BaSrCoN2 (C2/m) by r2SCAN meta-GGA → largest atomic magnetic moment 1.62 μB, saturation magnetization 0.00 T, energy advantage of parallel spin alignment over the best alternative arrangement -143 meV per magnetic atom
Ni2Ga2Ge (P-3m1) by r2SCAN meta-GGA → elastic modulus c11 208 GPa, elastic modulus c12 99.6 GPa, elastic modulus c13 77.4 GPa, elastic modulus c33 268 GPa, elastic modulus c44 69.8 GPa, elastic modulus c14 -2.1 GPa
V(PO4)(OH) (C2/c, #15) by r2SCAN+U → V/N 10 Å³/atom
In3Se2S2 (C2/m, #12), under biaxial strain of -4.5% in the (001) plane, other dimensions fixed by DFT (PBEsol) → frequency of the lowest Γ-point optical mode (negative values denote imaginary frequencies) 58.87 1/cm